Calculated properties

Task: estimate the PET-OMat-S (machine-learned potential) result for FeNi2O4 [Fd-3m, no. 227].
Answer: cell volume (56 atoms) 585.2 Å³ and volume per atom 10.45 Å³

Task: estimate the HSE06 result for chalcopyrite copper indium sulfide.
Answer: unit cell volume (16 atoms) 344.5 Å³

Q: What does HSE06 give for orthorhombic Y2TiO5?
A: The volume of the conventional unit cell is 426.2 Å³, the number of atoms in the cell is 32 and the volume per atom is 13.32 Å³.

Q: What does PBEsol give for Cd3Mg4SSe6 [Cm, no. 8]?
A: The unit cell volume is 741.0 Å³ and the number of atoms in the cell is 28.

Task: estimate the r²SCAN result for NaSr3RhO6 [R-3c, no. 167].
Answer: unit-cell volume (hexagonal axes, 66 atoms) 918.7 Å³ and volume per atom 13.92 Å³

Task: estimate the PBEsol result for Heusler MgNi2In [Fm-3m, no. 225].
Answer: unit cell volume (Z = 4) 226.6 Å³

Task: estimate the LDA result for chalcopyrite copper gallium diselenide.
Answer: unit cell volume (Z = 4) 335.6 Å³ and volume per atom 20.97 Å³

Q: What does PET-OMAD-S (machine-learned potential) give for cubic tantalum carbide?
A: The volume of the unit cell (Z = 4) is 87.53 Å³.

Task: estimate the PET-OMat-S (machine-learned potential) result for Ag2CeN2 [P-3m1, no. 164].
Answer: unit cell volume (Z = 1) 77.32 Å³ and volume per atom 15.46 Å³

Task: estimate the r²SCAN result for BeZn2STe2 [P63mc, no. 186].
Answer: unit-cell volume (12 atoms) 282.5 Å³

Task: estimate the r²SCAN result for szomolnokite (H2FeSO5) (remark: not the ground state).
Answer: unit cell volume (36 atoms) 361.2 Å³

Q: What does r2SCAN+rVV10 give for Zr2OSe3 [P21/m]?
A: The unit-cell volume (12 atoms) is 241.9 Å³ and the volume per atom is 20.16 Å³.

Q: What does r²SCAN give for Nb3CN2 [Immm, no. 71]?
A: The unit cell volume (12 atoms) is 131.8 Å³ and the volume per atom is 10.98 Å³.

Q: What does r²SCAN give for Sc3PdGa3Ge2 [P-62m, no. 189]?
A: The unit cell volume (Z = 1) is 156.6 Å³.

Q: What does HSE06 give for Li2CuTaTe4 [P-42m]?
A: The unit cell volume (Z = 1) is 263.5 Å³ and the volume per atom is 32.93 Å³.

Task: estimate the r²SCAN result for Sc3Ga4AlAs8 [Pm, no. 6].
Answer: unit cell volume 401.0 Å³ and number of formula units Z 1

Q: What does r²SCAN give for Sc46Ta15Al47 [Fm-3m, no. 225]?
A: The cell volume is 8204 Å³ and the number of atoms in the cell is 432.

Task: estimate the r2SCAN+rVV10 result for CuNbI2Cl6 [Cm, no. 8].
Answer: unit-cell volume (20 atoms) 559.4 Å³ and volume per atom 27.97 Å³

Q: What does r2SCANh give for PbHg7Zn24S32 [Cm, no. 8]?
A: The conventional cell volume (Z = 2) is 2711 Å³.

Q: What does PBEsol give for Pb2Hg2STe3 [R3m, no. 160]?
A: The unit cell volume (hexagonal axes, 24 atoms) is 876.7 Å³.

Task: estimate the MACE-MPA-0 (machine-learned potential) result for Ga2AlN3 [Cc].
Answer: unit cell volume (24 atoms) 271.9 Å³

Q: What does optPBE-vdW give for TiPtSi [Pnma, no. 62]?
A: The cell volume V is 181.8 Å³, the number of formula units Z is 4 and the volume per atom is 15.15 Å³.

Task: estimate the r²SCAN result for BaCdSn [P-62m, no. 189].
Answer: volume of the unit cell 292.9 Å³ and number of formula units Z 3

Task: estimate the Stillinger-Weber (force field) result for Cd4Se2STe [Pm, no. 6].
Answer: volume of the conventional unit cell 227.1 Å³, number of atoms in the cell 8 and volume per atom 28.39 Å³